rhombohedral Bi2Te3 (-3.6% uniaxial strain along [1-100], other dimensions held) was studied in r2SCAN+D3(BJ), where its softest optical mode frequency at q = 0 (negative if unstable) equals 38.82 1/cm. Within SevenNet-0 (machine-learned potential), orthorhombic cesium gold cadmium telluride CsAuCdTe2 (#67) is found to have a softest optical mode frequency at q = 0 (negative if unstable) of 12.34 1/cm. monoclinic lithium tin bromide LiSnBr3 (#11) was studied in r2SCAN+D3(BJ)-ATM, where its softest optical mode frequency at q = 0 (negative if unstable) equals 25.84 1/cm, its orientationally averaged electronic relative permittivity εr,∞ equals 4.020 and its directionally averaged long-wavelength refractive index equals 2.005. Within GGA-PBEsol, rhombohedral Hf2CrMn3 intermetallic (#166) (+0.75% uniaxial strain along [1-100]) is found to have a softest optical mode frequency at q = 0 (negative if unstable) of 144.8 1/cm. Within SevenNet-0 (machine-learned potential), monoclinic scandium indium tungsten nitride ScInW2N6 (#6) is found to have a softest optical mode frequency at q = 0 (negative if unstable) of 45.08 1/cm. rhombohedral ordered AlSb0.75As0.25 (#166) (at 3 GPa) was studied in r²SCAN, where its softest optical mode frequency at q = 0 (negative if unstable) equals 63.84 1/cm. Within PET-OMat-S (machine-learned potential), tetragonal Ba2TiS2Se2 (#139) is found to have a softest optical mode frequency at q = 0 (negative if unstable) of -105.8 1/cm. Within HSE, tetragonal MgPd2Ga intermetallic (#123) (remark: doubtful: it relaxed to a cell whose proportions differ from the given one's by over 8%) is found to have a softest optical mode frequency at q = 0 (negative if unstable) of 88.32 1/cm. Within GGA-PBEsol, tetragonal AgGa3As2S2 (#115) is found to have a softest optical mode frequency at q = 0 (negative if unstable) of 37.67 1/cm. Within r2SCAN+D3(BJ), monoclinic WV2S2Se4 (#8) (on the lattice of WMo2S2Se4) is found to have a softest optical mode frequency at q = 0 (negative if unstable) of 82.74 1/cm. triclinic Ga2Si4O11 (#2) was studied in rVV10, where its softest optical mode frequency at q = 0 (negative if unstable) equals -162.5 1/cm. V2Pd (P4/nmm) (at 2 GPa) was studied in r²SCAN, where its softest optical mode frequency at q = 0 (negative if unstable) equals 86.25 1/cm.